First-principles data

| crystal | space group | functional | result |
|---|---|---|---|
| orthorhombic AgNbO3 | Pbcm | vdW-DF3-opt2 | cell volume 488.4 Å³; number of atoms in the cell 40 |
| IrLa2Ni2 | Immm | r²SCAN+rVV10 | volume of the conventional unit cell (Z = 2) 193.8 Å³ |
| MnPt4Co5 | P4/m | DFT (PBEsol) | volume of the conventional unit cell (10 atoms) 126.5 Å³ |
| AgF6NaTl2 | R3 | r2SCAN meta-GGA | unit-cell volume (hexagonal axes, Z = 3) 508.5 Å³; volume per atom 16.95 Å³ |
| Li8AgAuBr6 | Immm | r2SCAN meta-GGA | cell volume V (Z = 2) 649.7 Å³ |
| AlBi2O6Sc | R3 | DFT (PBEsol) | cell volume (hexagonal axes) 366.4 Å³; number of atoms in the cell 30 |
| H8K3Mo | I-42m | r2SCAN meta-GGA | volume of the unit cell 327.8 Å³; number of atoms in the cell 24; volume per atom 13.66 Å³ |
| ordered BeMg0.5Zn0.5Ge2N4 | Pm | SevenNet-0 (machine-learned potential) | volume of the unit cell 170.2 Å³; number of atoms in the cell 16; volume per atom 10.64 Å³ |
| CuGeSiTi | P4/nmm | DFT-LDA | cell volume V 110.2 Å³; number of atoms in the cell 8 |
| MnSe2Zn | P3m1 | PET-OMat-S (machine-learned potential) | conventional cell volume 198.8 Å³; number of formula units Z 2; volume per atom 24.86 Å³ |
| C2PtV5 | Immm | DFT (PBEsol) | unit cell volume (16 atoms) 179.2 Å³; volume per atom 11.20 Å³ |
| HfPtSe4 | P2/m | PBE+D3(BJ) | unit cell volume (Z = 1) 134.3 Å³; volume per atom 22.39 Å³ |